## CsHgScTe3 (Cmcm, orthorhombic), temperature: 300, bands: hse06, carriers: holes, doping: 19
AMSET without the carriers' screening of phonons (r2SCAN's bands fitted to HSE06's, with spin-orbit coupling) results
mobility of holes at 300 K by AMSET: 38 cm²/(V s)
mobility of holes at 300 K by AMSET along the second-best axis: 45 cm²/(V s)
share of polar phonons in the pure crystal's scattering of holes at 300 K: 99 %
rate at which polar phonons scatter holes in the pure crystal at 300 K: 147.8 per ps
mobility with 10¹⁹ holes per cm³ at 300 K by AMSET: 31 cm²/(V s)
conductivity with 10¹⁹ holes per cm³ at 300 K by AMSET: 50 S/cm